DFT results

| compound | symmetry | functional | remark | result |
|---|---|---|---|---|
| MgGaF3 | R3m | DFT-r2SCAN | - | density 3.91 g/cm³; cohesive energy 4.31 eV/atom |
| Rb4NaH5 | R-3m | DFT-r2SCAN | - | density 2.542 g/cm³; mean distance to the nearest neighbour 2.867 Å; lattice constant a 4.064 Å; lattice constant c 50.68 Å; mean distance from the Na site to its 6 nearest neighbours 2.685 Å |
| Cu3Sn2O5 | P21/c | r²SCAN+rVV10 | - | density 7.38 g/cm³; energy above competing phases 81 meV/atom; cohesive energy 4.61 eV/atom; states at Fermi level 0.13 per eV per atom |
| In3AsTe3 | Cm | r²SCAN+rVV10 | - | density 5.66 g/cm³; energy above competing phases 8 meV/atom; cohesive energy 3.02 eV/atom |
| melt-quenched amorphous (HfO2)0.942(Al2O3)0.058 | - | r²SCAN+rVV10 | a learned potential made the glass | density 8.89 g/cm³ |
| Ta2NbRh | Fm-3m | revTPSS | - | density 14.15 g/cm³; states at Fermi level 0.52 per eV per atom |
| NbAuSn2 | P21/m | DFT-r2SCAN | - | density 9.97 g/cm³; energy above competing phases 124 meV/atom; cohesive energy 4.12 eV/atom; states at Fermi level 0.48 per eV per atom |
| Sr4Bi3 | I-43d | DFT-r2SCAN | - | density 6.17 g/cm³; energy above competing phases 25 meV/atom; cohesive energy 3.09 eV/atom; states at Fermi level 0.82 per eV per atom |